Simulation summary

Crystal  Space group  Theory  Remark  Hole effective mass in the heaviest direction [m_0]
orthorhombic Ca2OCl2  Ibam  DFT-r2SCAN  or more  50